* ordered Sn0.5Si0.125Ge0.375 (space group R3m): HSE06 unit cell volume (hexagonal axes) 682.4 Å³, number of atoms in the cell 24, volume per atom 28.43 Å³
* Ga3BAs4 (space group P-4m2): GFN1-xTB (tight binding) volume of the unit cell (8 atoms) 168.2 Å³
* TaRh5 (space group Cmmm): r2SCAN+rVV10 cell volume V (Z = 2) 169.4 Å³
* LuSbO4 (space group I41/a): BEEF-vdW volume of the conventional unit cell (24 atoms) 303.8 Å³
* Sb4Se3Te2S (space group Pm): r2SCAN+rVV10 cell volume V 287.8 Å³, number of formula units Z 1
* InGa2AlSb4 (space group Cm): PBE volume of the conventional unit cell 506.0 Å³, number of formula units Z 2
* vanadium(II) oxide (space group Pmmn): HSE06 volume of the conventional unit cell 39.40 Å³, number of atoms in the cell 4
* Mg2CuNiGe2 (space group Ibam): PBEsol unit cell volume (24 atoms) 380.1 Å³, volume per atom 15.84 Å³
* MgGe(SO4)3 (space group R3c): r²SCAN cell volume V (hexagonal axes) 1302 Å³, number of atoms in the cell 102
* Cs2Au2TeSe5 (space group C2): r²SCAN conventional cell volume 684.3 Å³, number of atoms in the cell 20, volume per atom 34.22 Å³
* AuVSe3 (space group Pm): r2SCAN+rVV10 conventional cell volume (Z = 2) 241.2 Å³
* CaLa2Rh (space group P63/mmc): r²SCAN unit cell volume (Z = 2) 292.7 Å³, volume per atom 36.59 Å³